Ru2Sm5 (C2/c, #15) by r2SCAN meta-GGA → ρλ figure of merit along the worst transport axis 33.8 ×10⁻¹⁶ Ω m²
ScYLaTe3 (P21/m, #11) by r2SCAN+rVV10 → ρλ figure of merit along the worst transport axis 80.5 ×10⁻¹⁶ Ω m², degree of transport spin polarisation 14 %
NbRu2Pt (P4/mmm) by r2SCAN meta-GGA → ρλ figure of merit along the worst transport axis 9.48 ×10⁻¹⁶ Ω m²
Ga2Zn2YLa (P3m1, #156) by r2SCAN meta-GGA → ρλ figure of merit along the worst transport axis 158 ×10⁻¹⁶ Ω m²
Ag2LaSb2 (Cmcm, #63) by r2SCAN+rVV10 → ρλ figure of merit along the worst transport axis 58.9 ×10⁻¹⁶ Ω m²
Bi3InPt4Ba2 (P-4m2, #115) by r2SCAN+rVV10 → ρλ figure of merit along the worst transport axis 49.2 ×10⁻¹⁶ Ω m²
Bi4Ag2Ba3 (C2/m, #12) by r2SCAN+rVV10 → ρλ figure of merit along the worst transport axis 624 ×10⁻¹⁶ Ω m²
Sc3O2N (Immm) by r2SCAN meta-GGA → ρλ figure of merit along the worst transport axis 12.6 ×10⁻¹⁶ Ω m²
Y2Mg3Au4 (P-3m1) by r2SCAN meta-GGA → ρλ figure of merit along the worst transport axis 19.2 ×10⁻¹⁶ Ω m²
TaLaN2 (Pnma, #62) by r2SCAN meta-GGA → ρλ figure of merit along the worst transport axis 29.4 ×10⁻¹⁶ Ω m²
ordered Ba0.8Sr0.2 (R-3m, #166) by r2SCAN meta-GGA → ρλ figure of merit along the worst transport axis 54.2 ×10⁻¹⁶ Ω m², degree of transport spin polarisation 19 %
Y5Ca (Amm2, #38) by r2SCAN meta-GGA → ρλ figure of merit along the worst transport axis 105 ×10⁻¹⁶ Ω m²
MnSrN3 (Cmcm, #63) by r2SCAN meta-GGA → ρλ figure of merit along the worst transport axis 239 ×10⁻¹⁶ Ω m²
Sc2BiBa3O9 (P-3m1, #164) by r2SCAN meta-GGA → ρλ figure of merit along the worst transport axis 96.3 ×10⁻¹⁶ Ω m², degree of transport spin polarisation -100 %
Al8AgPd2 (C2/m, #12) by r2SCAN meta-GGA → ρλ figure of merit along the worst transport axis 20.4 ×10⁻¹⁶ Ω m²
Pd2Rh2La3Ge4 (Immm, #71) by r2SCAN meta-GGA → ρλ figure of merit along the worst transport axis 32.7 ×10⁻¹⁶ Ω m²